DFT results

When Al5IrRh4 [P4/mmm, No. 123] is calculated with mBEEF, the density of states within about 0.2 eV of the Fermi level is 0.218 states/eV per atom.